Computed values

AgAl₃ in I4/mmm, #139 | PBEsol | phonon-limited resistivity at 300 K: 6.4 μΩ cm
tetragonal caesium superoxide, +3% biaxial strain parallel to (110), zero out-of-plane strain | r2SCAN+SOC | density of states within about 0.2 eV of the Fermi level: 2.272 states/eV per atom | mean Fermi velocity: 0.798 10⁵ m/s
Ge-containing Si(001) at +3.5% strain in equilibrium with a reservoir of Cl at Δμ = −0.6 eV | VASP (PBE) | surface energy: 0.923 J/m² | mean surface stress: 0.132 N/m | distance to a phase boundary: 0.27 eV | segregation energy: -0.0518 eV
Ce₅La₂O₁₀Te₂ in I4/mmm, #139 | PBE | magnetic moment: 0.11 μB per atom
antifluorite Rb2Te in Fm-3m, -3% uniaxial strain along [001], other dimensions held | r2SCAN | calculated band gap: 2.32 eV; vs lab value: unstrained Rb2Te (phase not stated): band gap 3.3 eV
Ba₂O₈Si₂Zr in P4bm, #100 | r2SCAN | volume: 15.3 Å³ per atom
Ba₅Sb₃ in I4/mcm, #140 | r2SCAN | density: 5.25 g/cm³ | energy above competing phases: 92 meV/atom | cohesive energy: 3.38 eV/atom | states at Fermi level: 0.35 per eV per atom; vs lab value: Ba5Sb3 (Mn5Si3 type, P63/mcm): density 5.25 g/cm³ (X-ray diffraction)
Mo₂NiO₇ in P2₁, #4 | PBE | density: 3.47 g/cm³ | energy above competing phases: 19 meV/atom | cohesive energy: 5.63 eV/atom
AsCd₂I₂Mn₂P in P3m1, #156, 1/1 superlattice | LDA | magnetic moment: 1.01 μB per atom
Zr4Ni4Sn3Sb in P-43m | isotropic Eliashberg theory in r2SCAN | superconducting temperature by isotropic Eliashberg theory in r2SCAN: 0.0 K
S₆SnTaZr in Cm, #8, two-dimensional (2D) nanosheet, layer number N = 1 | PBE+D3(BJ) | cleavage energy: 0.41 J/m²
CHfPTi in P3m1, #156 | r2SCAN | density of states within about 0.2 eV of the Fermi level: 0.548 states/eV per atom | mean Fermi velocity: 3.060 10⁵ m/s | Drude plasma energy (mean over directions): 3.478 eV | Drude plasma energy (in the basal plane): 3.626 eV | Drude plasma energy (along c): 3.159 eV | resistivity times mean free path, ρλ (mean over directions): 13.90 10⁻¹⁶ Ω m²
CuGaO₂ grown at 1100 °C (anion share 1, Cu share 1) with Zn at a doping level of 10^16 cm⁻³ | Our DFT code (r2SCAN) | log10 of the holes per cm³: 20.16 | log10 of the compensating charge per cm³: 16.17 | log10 of the solubility per cm³: 20.92 | supersaturation: -1.38 eV
skippenite (Bi₂Se₂Te) in R3̄m, #166, two-dimensional (2D) nanosheet, number of layers: 3 | r2SCAN+D3(BJ) | surface electron affinity: 4.73 eV
BaLaMgO₆Ru in R3, #146 | r2SCAN | volume: 12.7 Å³ per atom
Al₂P₂Sr in P6₃/mmc, #194 | an independent-particle absorption spectrum (r2SCAN, shifted to HSE06's gap) | electronic permittivity by independent particles: 8.94 | long-wave birefringence by independent particles: 0.129 | long-wave refractive index by independent particles: 2.99 | spread of the onset of absorption between polarisations: 0.24 eV | calculated height of the onset of absorption above the band gap: 1.39 eV
Zr3Pt2CuAl3 in P-62m | r2SCAN | shear modulus: 57 GPa | Young's modulus: 153 GPa
Pb2AlF7 in Cc | PBE | volume: 15.7 Å³ per atom
HfMoN₂ in P6̄m2, #187 | PET-OMAD-S (machine-learned potential) | elastic constant C44: 127.2 GPa | Poisson's ratio (Hill average): 0.313 | longitudinal speed of sound in a polycrystal: 6.118 km/s | transverse speed of sound in a polycrystal: 3.191 km/s | elastic Debye temperature: 485.0 K
YRh2Zn3 in Pma2, element: Y | r2SCAN, harmonic | lowest optical phonon at Γ (negative if imaginary) by r2SCAN: 39 cm⁻¹ | highest phonon at Γ without the LO shift by r2SCAN: 274 cm⁻¹ | lowest phonon among the waves that double the cell (negative if imaginary) by r2SCAN: 26 cm⁻¹ | most imaginary phonon (negative, or 0 if there is none) by r2SCAN: 0 cm⁻¹ | top of the phonon spectrum by r2SCAN: 301 cm⁻¹ | mean phonon frequency by r2SCAN: 149 cm⁻¹
F₄MnNi in P2₁/c, #14 | r2SCAN+U | calculated least direct gap: 3.24 eV
rhombohedral yttrium oxide chloride | optB86b-vdW | calculated band gap of a free layer: 4.38 eV
FeLi₃MoO₅ in P1̄, #2 | r2SCAN | largest atomic moment: 3.69 μB | magnetisation: 0.52 T
perovskite potassium magnesium hydride | PBEsol | electron effective mass: 0.35 electron masses